Computed values

* K3Y2PaS6 (C2/m): r²SCAN+rVV10 nearest-neighbour Pa–S distance 2.77 Å, nearest-neighbour Y–S distance 2.77 Å, nearest-neighbour K–S distance 3.15 Å
* trigonal Li1 Mn1 Os3 (P-3m1): DFT (r2SCAN) maximum local magnetic moment 3.32 μ_B, saturation magnetization 0.00 T, absolute spin polarisation at the Fermi level 0.00 %, energy of the lowest non-ferromagnetic order relative to the ferromagnetic state -187 meV per magnetic atom
* monoclinic Cl4 K1 Tl1 Zn1 (P21/m): r²SCAN+rVV10 electron effective mass me* at 7° to [10−1] 0.51 m₀, electron effective mass me* at 11° to [101] 0.96 m₀, me*[010] 1.2 m₀
* orthorhombic C16H12N2O8Zn (Fdd2): r²SCAN+rVV10 energy offset between the first and second valence bands 0.00 eV
* orthorhombic Nd3 O7 Ta1 (C2221): DFT (r2SCAN) root-mean-square displacement of oxygen atoms along a at 298 K 0.101 Å, rms vibrational amplitude of O in the b direction at 298 K 0.086 Å, rms vibrational amplitude of oxygen in the c direction at 298 K 0.079 Å
* ScZr6Rh2 (C2/m): DFT (r2SCAN) number of electrons in occupied 3d states per Sc atom 1.7, normalized first moment of the occupied Sc 3d projected density of states about EF -1.70 eV, number of electrons in occupied 4d states per Zr atom 3.1, normalized first moment of the occupied Zr 4d projected density of states about EF -1.74 eV, number of electrons in occupied 4d states per Rh atom 8.3, normalized first moment of the occupied Rh 4d projected density of states about EF -3.10 eV
* cubic Ga1 Mn2 N1 Ta3 (Fd-3m): DFT (r2SCAN) maximum local magnetic moment 2.75 μ_B, saturation magnetization 0.00 T, absolute spin polarisation at the Fermi level 0.00 %, energy of the lowest non-ferromagnetic order relative to the ferromagnetic state -33 meV per magnetic atom
* cubic Ag2 In1 Y1 (Fm-3m): DFT (r2SCAN) superconducting gap parameter Δ 0.018 meV, London length λL 48 nm, coherence length ξ 6300 nm, phonon-enhanced Sommerfeld coefficient 4.6 mJ/(K² mol of formula units), N_↑(EF) + N_↓(EF) 0.35 per eV per atom, ωp 4.9 eV
* triclinic Ba2 La1 O6 Ru1 (P-1): DFT (PBEsol) (remark: not the ground state; without LO-TO splitting) maximum zone-center phonon frequency (no LO-TO splitting) 729 1/cm
* trigonal Ag2 Ga1 In1 O4 (P-3m1): DFT (r2SCAN) ε∞ 5.35, ionic part of the relative permittivity 4.69, refractive index (RI) 2.31, optical anisotropy Δn 0.082, below-gap reflectance 0.157, electronic polarisability 15.1 Å³ per formula unit
* Nb3SeICl6 (P3m1): r²SCAN+rVV10 in-plane (ab) electron effective mass 8.1 m₀, effective mass of electrons along the crystallographic c axis 1.8 m₀
* Ba3SrGe2O8 (P-3m1): r²SCAN shifted to the HSE06 gap direct absorption onset at α = 1 μm⁻¹ 5.95 eV, theoretical absorption onset relative to the band gap 0.13 eV, direct absorption onset at α = 10 μm⁻¹ 6.59 eV, α at 589 nm (direct transitions only) 0.00 per μm, ideal solar cell efficiency for a 0.5 μm thick absorber with direct absorption only 0.0 %